Computed values

Task: estimate the PET-OMat-S (machine-learned potential) result for CdH2 [Fm-3m, cubic].
Answer: volume of the conventional unit cell 131.9 Å³, number of formula units Z 4 and volume per atom 10.99 Å³

Task: estimate the PET-OMAD-S (machine-learned potential) result for Zr4Ag [C2/m].
Answer: volume of the conventional unit cell 211.2 Å³ and number of atoms in the cell 10

Task: estimate the r²SCAN result for Sc3Ir2Mg3 [P-62m, hexagonal].
Answer: volume of the conventional unit cell 158.1 Å³ and number of formula units Z 1

Q: What does PBE give for CuAs2 [Pnnm, orthorhombic]?
A: The volume of the conventional unit cell is 110.6 Å³ and the number of formula units Z is 2.

Q: What does r²SCAN give for Mg2PtSi [P63/mmc, hexagonal]?
A: The volume of the conventional unit cell is 134.3 Å³ and the number of atoms in the cell is 8.

Task: estimate the optB86b-vdW result for Pd3Ni3GeSi5 [P4mm, tetragonal].
Answer: volume of the conventional unit cell (Z = 1) 159.6 Å³ and volume per atom 13.30 Å³

Q: What does PET-OMAD-S (machine-learned potential) give for VW [Pm-3m, cubic]?
A: The volume of the conventional unit cell (2 atoms) is 28.43 Å³.

Task: estimate the r²SCAN result for ZrNbN [P4/nmm, tetragonal].
Answer: volume of the conventional unit cell 86.76 Å³ and number of formula units Z 2

Q: What does PBE give for In2SbAs [I-42d]?
A: The volume of the conventional unit cell (16 atoms) is 413.7 Å³ and the volume per atom is 25.86 Å³.

Task: estimate the AM05 result for In2GaAlN4 [Cm, monoclinic].
Answer: volume of the conventional unit cell 210.3 Å³ and number of atoms in the cell 16

Q: What does HSE06 give for IrRhCdPb [F-43m, cubic]?
A: The volume of the conventional unit cell (16 atoms) is 274.4 Å³.

Task: estimate the LDA result for YCuOS [P4/nmm, tetragonal].
Answer: volume of the conventional unit cell (Z = 2) 113.1 Å³

Task: estimate the r²SCAN result for TbAuCu4 [F-43m, cubic].
Answer: volume of the conventional unit cell (24 atoms) 351.7 Å³

Q: What does r²SCAN give for γ-TiCu?
A: The volume of the conventional unit cell (Z = 2) is 56.57 Å³ and the volume per atom is 14.14 Å³.

Q: What does PBEsol give for Ga4PAs3 [Pc, monoclinic]?
A: The volume of the conventional unit cell is 351.8 Å³ and the number of formula units Z is 2.

Task: estimate the PBE result for Zn4GeSi3As8 [P-4, tetragonal].
Answer: volume of the conventional unit cell 364.3 Å³ and number of atoms in the cell 16

Q: What does r²SCAN give for CdHgS2 [Pna21, orthorhombic]?
A: The volume of the conventional unit cell (16 atoms) is 411.5 Å³ and the volume per atom is 25.72 Å³.

Q: What does r2SCAN+U give for Sr2YMnO5 [P4/nmm]?
A: The volume of the conventional unit cell is 505.8 Å³ and the number of atoms in the cell is 36.

Q: What does r²SCAN give for BaGaH5 [P21212, orthorhombic]?
A: The volume of the conventional unit cell is 178.1 Å³ and the number of atoms in the cell is 14.

Task: estimate the PBE result for HgZnGaSb2 [P2/m].
Answer: volume of the conventional unit cell 133.4 Å³ and number of formula units Z 1

Q: What does r²SCAN give for Ti5Pt3 [P-4m2, tetragonal]?
A: The volume of the conventional unit cell is 124.6 Å³ and the number of atoms in the cell is 8.

Q: What does r²SCAN give for ThNi5Be4Si4 [I4/mcm, tetragonal]?
A: The volume of the conventional unit cell (56 atoms) is 662.5 Å³.

Task: estimate the PBEsol result for Fe3W7N12 [C2/m].
Answer: volume of the conventional unit cell 438.7 Å³ and number of atoms in the cell 44

Task: estimate the WC result for InNbO4 (indium niobate) [F-43m, cubic].
Answer: volume of the conventional unit cell (Z = 4) 718.3 Å³

Task: estimate the PBEsol result for B2 ErAu.
Answer: volume of the conventional unit cell 43.22 Å³ and number of atoms in the cell 2

Q: What does optB86b-vdW give for BaZnAl [Cmcm, orthorhombic]?
A: The volume of the conventional unit cell is 360.4 Å³ and the number of formula units Z is 4.

Q: What does r²SCAN give for Y2Sc5Cl10 [Cm, monoclinic]?
A: The volume of the conventional unit cell (34 atoms) is 893.2 Å³.

Q: What does PBEsol give for Pd3Pb [Pm-3m]?
A: The volume of the conventional unit cell is 65.80 Å³, the number of formula units Z is 1 and the volume per atom is 16.45 Å³.

Q: What does PET-MAD-S 1.6 (machine-learned potential) give for MgZn3W4Se16 [C2]?
A: The volume of the conventional unit cell is 1190 Å³ and the number of atoms in the cell is 48.

Task: estimate the vdW-DF3-opt2 result for CoB [Pnma].
Answer: volume of the conventional unit cell (Z = 4) 61.20 Å³ and volume per atom 7.650 Å³

Task: estimate the SCAN0 result for RbHS (rubidium hydrosulfide) [I4/m, tetragonal].
Answer: volume of the conventional unit cell (24 atoms) 540.9 Å³ and volume per atom 22.54 Å³

Q: What does r²SCAN give for CrCuSe4 [P2/m, monoclinic]?
A: The volume of the conventional unit cell is 126.6 Å³, the number of atoms in the cell is 6 and the volume per atom is 21.10 Å³.